First-principles data

a thermal average over PBEsol's bands (fitted to HSE06's) gives tetragonal MgZnS2 in P-4m2 an electrons' conductivity mass on HSE06's bands of 0.247 mₑ.
r2SCAN gives the (001) surface of Cu5Cr2O10 in P-1 (ending in O over O and Cu) a work function of 5.90 eV.